Calculations on orthorhombic Y$_4$C$_2$F (space group Imma) with r2SCAN yield a σ$_{abs}$/V for a small spherical nanoparticle in water at λ = 400–700 nm of 17 μm²/μm³ and a σ$_{abs}$/V for a small spherical nanoparticle in water at λ = 700–1350 nm of 10 μm²/μm³.
With r2SCAN, we obtain for Ca2Pt6BP (space group Pmmn) a σ$_{abs}$/V for a small spherical nanoparticle in water at λ = 400–700 nm of 19 μm²/μm³ and a σ$_{abs}$/V for a small spherical nanoparticle in water at λ = 700–1350 nm of 5.7 μm²/μm³.
Calculations on tetragonal PtCa$_5$Ge$_2$ (space group I4/mcm) with r2SCAN yield a σ$_{abs}$/V for a small spherical nanoparticle in water at λ = 400–700 nm of 19 μm²/μm³ and a σ$_{abs}$/V for a small spherical nanoparticle in water at λ = 700–1350 nm of 8.1 μm²/μm³.
Calculations on tetragonal Al$_8$Pt (space group I4/mmm) with r2SCAN yield a σ$_{abs}$/V for a small spherical nanoparticle in water at λ = 400–700 nm of 6.9 μm²/μm³ and a σ$_{abs}$/V for a small spherical nanoparticle in water at λ = 700–1350 nm of 1.7 μm²/μm³.
Calculations on SrCa2Au2 (space group P4/mbm) with r2SCAN yield a σ$_{abs}$/V for a small spherical nanoparticle in water at λ = 400–700 nm of 47 μm²/μm³ and a σ$_{abs}$/V for a small spherical nanoparticle in water at λ = 700–1350 nm of 5.1 μm²/μm³.
With r2SCAN, we obtain for rhombohedral AlMgLa$_2$O$_6$ (space group R$\bar{3}$) a σ$_{abs}$/V for a small spherical nanoparticle in water at λ = 400–700 nm of 2.8 μm²/μm³ and a σ$_{abs}$/V for a small spherical nanoparticle in water at λ = 700–1350 nm of 22 μm²/μm³.
With r2SCAN, we obtain for TaSn2 (space group Fddd) a σ$_{abs}$/V for a small spherical nanoparticle in water at λ = 400–700 nm of 12 μm²/μm³ and a σ$_{abs}$/V for a small spherical nanoparticle in water at λ = 700–1350 nm of 5.8 μm²/μm³.
With r2SCAN, we obtain for tetragonal Rh$_4$ThB$_4$ (space group P4$_2$/nmc) a σ$_{abs}$/V for a small spherical nanoparticle in water at λ = 400–700 nm of 15 μm²/μm³ and a σ$_{abs}$/V for a small spherical nanoparticle in water at λ = 700–1350 nm of 6.0 μm²/μm³.
With r2SCAN, we obtain for cubic ZrMg$_3$ (space group Pm$\bar{3}$m) a σ$_{abs}$/V for a small spherical nanoparticle in water at λ = 400–700 nm of 16 μm²/μm³ and a σ$_{abs}$/V for a small spherical nanoparticle in water at λ = 700–1350 nm of 6.8 μm²/μm³.
With r2SCAN, we obtain for Hf12Al3Sn (space group P4/mmm) a σ$_{abs}$/V for a small spherical nanoparticle in water at λ = 400–700 nm of 14 μm²/μm³ and a σ$_{abs}$/V for a small spherical nanoparticle in water at λ = 700–1350 nm of 4.2 μm²/μm³.
With r2SCAN, we obtain for Zr2NiAs (space group Amm2) a σ$_{abs}$/V for a small spherical nanoparticle in water at λ = 400–700 nm of 15 μm²/μm³ and a σ$_{abs}$/V for a small spherical nanoparticle in water at λ = 700–1350 nm of 5.5 μm²/μm³.
With r2SCAN, we obtain for orthorhombic FePaSi (space group Cmcm) a σ$_{abs}$/V for a small spherical nanoparticle in water at λ = 400–700 nm of 11 μm²/μm³ and a σ$_{abs}$/V for a small spherical nanoparticle in water at λ = 700–1350 nm of 4.2 μm²/μm³.
Calculations on monoclinic Bi$_2$AuPd$_2$ (space group C2/m) with r2SCAN yield a σ$_{abs}$/V for a small spherical nanoparticle in water at λ = 400–700 nm of 13 μm²/μm³ and a σ$_{abs}$/V for a small spherical nanoparticle in water at λ = 700–1350 nm of 4.2 μm²/μm³.
Calculations on Ni4AlGe (space group Pmc21) with r2SCAN yield a σ$_{abs}$/V for a small spherical nanoparticle in water at λ = 400–700 nm of 22 μm²/μm³ and a σ$_{abs}$/V for a small spherical nanoparticle in water at λ = 700–1350 nm of 4.6 μm²/μm³.
Calculations on PrNi2As2 (space group P4/nmm) with r2SCAN yield a σ$_{abs}$/V for a small spherical nanoparticle in water at λ = 400–700 nm of 17 μm²/μm³ and a σ$_{abs}$/V for a small spherical nanoparticle in water at λ = 700–1350 nm of 7.0 μm²/μm³.
Calculations on tetragonal Ga$_2$Rh$_3$Ti (space group P4/mmm) with r2SCAN yield a σ$_{abs}$/V for a small spherical nanoparticle in water at λ = 400–700 nm of 13 μm²/μm³ and a σ$_{abs}$/V for a small spherical nanoparticle in water at λ = 700–1350 nm of 4.4 μm²/μm³.
Calculations on monoclinic Ga$_2$Zn$_2$Cu$_5$ (space group C2/m) with r2SCAN yield a σ$_{abs}$/V for a small spherical nanoparticle in water at λ = 400–700 nm of 19 μm²/μm³ and a σ$_{abs}$/V for a small spherical nanoparticle in water at λ = 700–1350 nm of 2.3 μm²/μm³.
With r2SCAN, we obtain for monoclinic NiTi$_3$Si$_3$ (space group C2/m) a σ$_{abs}$/V for a small spherical nanoparticle in water at λ = 400–700 nm of 14 μm²/μm³ and a σ$_{abs}$/V for a small spherical nanoparticle in water at λ = 700–1350 nm of 5.3 μm²/μm³.
Calculations on cubic AlAgLaCa (space group F$\bar{4}$3m) with r2SCAN yield a σ$_{abs}$/V for a small spherical nanoparticle in water at λ = 400–700 nm of 26 μm²/μm³ and a σ$_{abs}$/V for a small spherical nanoparticle in water at λ = 700–1350 nm of 7.4 μm²/μm³.
Calculations on Pd4Ag (space group Immm) with r2SCAN yield a σ$_{abs}$/V for a small spherical nanoparticle in water at λ = 400–700 nm of 18 μm²/μm³ and a σ$_{abs}$/V for a small spherical nanoparticle in water at λ = 700–1350 nm of 3.6 μm²/μm³.
With r2SCAN, we obtain for monoclinic TaZrC (space group C2/m) a σ$_{abs}$/V for a small spherical nanoparticle in water at λ = 400–700 nm of 14 μm²/μm³ and a σ$_{abs}$/V for a small spherical nanoparticle in water at λ = 700–1350 nm of 5.9 μm²/μm³.
With r2SCAN, we obtain for rhombohedral ZnCuSe$_2$ (space group R3m) a σ$_{abs}$/V for a small spherical nanoparticle in water at λ = 400–700 nm of 7.6 μm²/μm³ and a σ$_{abs}$/V for a small spherical nanoparticle in water at λ = 700–1350 nm of 36 μm²/μm³.
With r2SCAN, we obtain for rhombohedral GeP$_3$ (space group R$\bar{3}$m) a σ$_{abs}$/V for a small spherical nanoparticle in water at λ = 400–700 nm of 7.7 μm²/μm³ and a σ$_{abs}$/V for a small spherical nanoparticle in water at λ = 700–1350 nm of 9.0 μm²/μm³.
Calculations on tetragonal In$_3$Rh$_4$Sc (space group I4/mmm) with r2SCAN yield a σ$_{abs}$/V for a small spherical nanoparticle in water at λ = 400–700 nm of 15 μm²/μm³ and a σ$_{abs}$/V for a small spherical nanoparticle in water at λ = 700–1350 nm of 6.0 μm²/μm³.